{"compound": "CsPaO3", "space_group": "No. 221", "method": "DFT (r2SCAN)", "unit cell volume [Å³]": 86.95, "number of atoms in the cell": 5, "volume per atom [Å³]": 17.39}
{"compound": "Hf3Pt2NiGe3", "space_group": "No. 156", "method": "DFT (r2SCAN)", "volume of the conventional unit cell [Å³]": 165.3, "number of formula units Z": 1}
{"compound": "Al4C2Sn", "space_group": "No. 160", "method": "PET-MAD-S 1.6 (machine-learned potential)", "volume of the unit cell (hexagonal axes, 21 atoms) [Å³]": 318.3}
{"compound": "Ta2CrS6", "space_group": "No. 162", "method": "SCAN+rVV10", "conventional cell volume (9 atoms) [Å³]": 175.6}
{"compound": "Tm2Te4SO14", "space_group": "No. 2", "method": "DFT (r2SCAN)", "unit-cell volume (Z = 2) [Å³]": 590.9}
{"compound": "La4Au2O", "space_group": "I4/mmm", "method": "MACE-MPA-0 (machine-learned potential)", "unit cell volume (Z = 2) [Å³]": 380.3, "volume per atom [Å³]": 27.17}
{"compound": "SrPtS2O", "space_group": "Cmcm", "method": "r2SCAN+rVV10", "conventional cell volume (Z = 4) [Å³]": 387.5, "volume per atom [Å³]": 19.37}
{"compound": "NaGdTiO4", "space_group": "Pbcm", "method": "r2SCAN+U", "conventional cell volume (28 atoms) [Å³]": 354.8}
{"compound": "GaAl3P2As2", "space_group": "No. 160", "method": "DFT (PBEsol)", "volume of the conventional unit cell (hexagonal axes) [Å³]": 517.7, "number of formula units Z": 3, "volume per atom [Å³]": 21.57}
{"compound": "Co6CuAu", "space_group": "No. 10", "method": "EAM (force field)", "volume of the unit cell [Å³]": 96.24, "number of atoms in the cell": 8}
{"compound": "YAlN2", "space_group": "No. 156", "method": "DFT (PBEsol)", "cell volume [Å³]": 112.1, "number of formula units Z": 2, "volume per atom [Å³]": 14.01}
{"compound": "CsNaMnI4", "space_group": "No. 23", "method": "r2SCAN+U+rVV10", "unit cell volume (14 atoms) [Å³]": 624.4}
{"compound": "Li2MgTl", "space_group": "No. 225", "method": "DFT (r2SCAN)", "unit cell volume (Z = 4) [Å³]": 301.4}
{"compound": "CaNi2Al3", "space_group": "Cmcm", "method": "DFT (r2SCAN)", "cell volume (Z = 4) [Å³]": 395.5}
{"compound": "TiTa8", "space_group": "I4/mmm", "method": "DFT (r2SCAN)", "unit cell volume (Z = 2) [Å³]": 322.6}
{"compound": "Zr6C", "space_group": "No. 162", "method": "MS0", "cell volume V (7 atoms) [Å³]": 148.0}
{"compound": "Fe2Co3P", "space_group": "No. 164", "method": "DFT (r2SCAN)", "cell volume (6 atoms) [Å³]": 66.90}
{"compound": "Li5TiP3", "space_group": "No. 15", "method": "hybrid DFT (HSE06)", "volume of the conventional unit cell (36 atoms) [Å³]": 590.8}
{"compound": "CsNaTiTe3", "space_group": "C2/c", "method": "r2SCAN+rVV10", "cell volume (24 atoms) [Å³]": 878.9}
{"compound": "Bi2MnFeO6", "space_group": "No. 146", "method": "MACE-MPA-0 (machine-learned potential)", "conventional cell volume (hexagonal axes, 30 atoms) [Å³]": 380.1}
{"compound": "B2NAs", "space_group": "No. 31", "method": "OFR2", "unit cell volume [Å³]": 77.11, "number of atoms in the cell": 8}
{"compound": "C6H6AlIO2", "space_group": "No. 2", "method": "rVV10", "unit cell volume [Å³]": 390.6, "number of formula units Z": 2, "volume per atom [Å³]": 12.21}
{"compound": "Al3NiCu2", "space_group": "P4mm", "method": "PET-OMat-S (machine-learned potential)", "volume of the conventional unit cell [Å³]": 77.85, "number of atoms in the cell": 6}
{"compound": "ZnPbBi2", "space_group": "No. 123", "method": "DFT (PBEsol)", "unit-cell volume [Å³]": 107.1, "number of atoms in the cell": 4}